Computed values

* NaSeBr₄ in P-1, No. 2: r2SCAN+rVV10 energy above hull (E_hull) 58 meV atom⁻¹, cohesive energy E_c 2.27 eV per atom, crystal density 3.90 g cm⁻³